Computed values

## AlInPt₂Zn₄ [P6̄m2]
PET-OMAD-S (machine-learned potential) results
bulk modulus: 122 GPa